r²SCAN+rVV10 run on monoclinic CaLu₂Te₄ in C2/m, #12 finished: total spin moment per formula unit = 0.00 μB
r2SCAN run on triclinic EuZr₆WO₁₆ in P1, #1 (remark: the magnetic order is undecided) finished: total magnetic moment per formula unit = 7.00 μB
r2SCAN run on orthorhombic PaGe in Pnma, #62 finished: total spin moment per formula unit = 0.00 μB
HSE06+D3 run on trigonal ZrSe₂ in P3̄m1, #164 finished: magnetic moment = 0.00 μB per formula unit
r2SCAN run on 1T-SiTe₂ finished: magnetic moment = 0.00 μB per formula unit
r2SCAN run on orthorhombic Na₅Li₂Hg in Pmma, #51 finished: net moment per formula unit = 0.00 μB
r²SCANh run on monoclinic Ca₇BeGe₁₆O₄₀ in Cm, #8 finished: magnetic moment = 0.00 μB per formula unit
r2SCAN run on CaCuRhO4 in Imma finished: magnetic moment = 0.00 μB per formula unit
r2SCAN run on tetragonal Rh₄Pd₄Ge in I4/mmm, #139 (remark: the magnetic order is undecided) finished: net magnetic moment = 1.81 μB/formula unit
PBE0 run on EuZnGeS4 in Fddd finished: magnetic moment = 3.5 μB per formula unit
rVV10 run on orthorhombic CrMnO₂F₂ in Cmmm, #65 (remark: another spin order may be lower) finished: magnetic moment = 7.00 μB/formula unit
r2SCAN run on rhombohedral TlIn₅Zr₂(BO₃)₈ in R3̄, #148 finished: total magnetic moment = 0.00 μB per formula unit
HSE06 run on monoclinic PbGe₂O₅ in P2₁/c, #14 finished: total magnetic moment per formula unit = 0.00 Bohr magnetons
HSEsol run on monoclinic In₁₆SnSe₈S₁₅ in Cm, #8 finished: total magnetic moment = 0.00 μB/formula unit
r²SCAN+D4 run on tetragonal Li₅I₂Br₃ in I4/mmm, #139 finished: magnetic moment per formula unit = 0.00 μB
r2SCAN run on tetragonal Li₃Fe₁₃Co₄ in I4/mcm, #140 finished: net moment = 41.49 μB/formula unit
r2SCAN run on LiC6 in P6/mmm finished: magnetic moment = 0.00 μB per formula unit
WC run on tetragonal Cr₇Ir in I4/mmm, #139 (remark: doubtful: the run may have ended in a false, metastable or unconverged electronic or spin state) finished: net magnetic moment = 0.00 μB per formula unit
r2SCAN run on orthorhombic BaAg₈ in Imm2, #44 finished: total magnetic moment per formula unit = 0.00 Bohr magnetons
r2SCAN run on rhombohedral Zn₃BeSi₂O₈ in R3, #146 finished: magnetic moment = 0.00 μB per formula unit
r2SCAN run on orthorhombic CdIn₂GeN₄ in Pmn2₁, #31 finished: net magnetic moment = 0.00 μB per formula unit
LDA run on orthorhombic Rb₂CuBr₃Cl in Amm2, #38 (remark: not the ground state) finished: net magnetic moment = 0.00 μB per formula unit
PBEsol+SOC run on trigonal K₂MoF₆ in P3̄m1, #164 finished: total spin moment per formula unit = 1.99 μB
r2SCAN run on hexagonal Ba₅Al₅Sn in P6̄m2, #187 finished: magnetic moment = 0.00 μB/formula unit